First-principles data

At the r2SCAN+rVV10 level, GaAgTe2 (space group R3m) shows a number of electrons in occupied 4d states per Ag atom of 9.8, an Ag 4d-band center vs. EF (occupied states) of -4.47 eV, a number of electrons in occupied 4s states per Ga atom of 1.2, a Ga 4s-band center vs. EF (occupied states) of -7.44 eV, a number of electrons in occupied 4p states per Ga atom of 1.8 and a number of electrons in occupied 5s states per Te atom of 1.7.
At the r2SCAN level, Mo5WV2Nb (space group Cmc21) shows a number of electrons in occupied 4d states per Nb atom of 4.3, a Nb 4d-band center vs. EF (occupied states) of -2.16 eV, a number of electrons in occupied 3d states per V atom of 3.8, a V 3d-band center vs. EF (occupied states) of -1.62 eV, a number of electrons in occupied 5d states per W atom of 4.9 and a W 5d-band center vs. EF (occupied states) of -2.55 eV.
At the r2SCAN level, Nb4NiS8 (space group P63/mmc) shows a number of electrons in occupied 3d states per Ni atom of 8.5, a Ni 3d-band center vs. EF (occupied states) of -2.88 eV, a number of electrons in occupied 4d states per Nb atom of 4.1, a number of electrons in occupied 3p states per S atom of 4.4 and a S 3p-band center vs. EF (occupied states) of -3.66 eV.
According to r2SCAN, Cu3MgSr2Sb4 (space group P-4m2) has a number of electrons in occupied 3d states per Cu atom of 9.8, a Cu 3d-band center vs. EF (occupied states) of -3.27 eV, a number of electrons in occupied 5s states per Sb atom of 1.8, a Sb 5s-band center vs. EF (occupied states) of -9.82 eV, a number of electrons in occupied 5p states per Sb atom of 4.3 and a Sb 5p-band center vs. EF (occupied states) of -3.29 eV.
At the r2SCAN level, Fe9Mn3C4 (space group P1) shows a number of electrons in occupied 3d states per Mn atom of 5.7, a Mn 3d-band center vs. EF (occupied states) of -2.43 eV, a number of electrons in occupied 3d states per Fe atom of 6.7, a Fe 3d-band center vs. EF (occupied states) of -2.76 eV, a number of electrons in occupied 2p states per C atom of 3.5 and a C 2p-band center vs. EF (occupied states) of -5.43 eV.
According to r2SCAN, A15 IrTi3 has a number of electrons in occupied 3d states per Ti atom of 2.9, a Ti 3d-band center vs. EF (occupied states) of -1.42 eV, a number of electrons in occupied 5d states per Ir atom of 7.9 and an Ir 5d-band center vs. EF (occupied states) of -3.12 eV.
At the r2SCAN+rVV10 level, CuLiCl4 (space group P21/c) shows a number of electrons in occupied 3d states per Cu atom of 9.2, a DOS-weighted average of E − E_VBM over occupied Cu 3d states of -2.67 eV, a number of electrons in occupied 3p states per Cl atom of 5.4 and a DOS-weighted average of E − E_VBM over occupied Cl 3p states of -1.77 eV.
At the r2SCAN+rVV10 level, GaBaAs (space group C2/m) shows a number of electrons in occupied 5p states per Ba atom of 6.0, a Ba 5p-band center vs. EF (occupied states) of -14.12 eV, a number of electrons in occupied 4s states per Ga atom of 1.2, a Ga 4s-band center vs. EF (occupied states) of -6.99 eV, a number of electrons in occupied 4p states per Ga atom of 2.3 and a number of electrons in occupied 4s states per As atom of 1.6.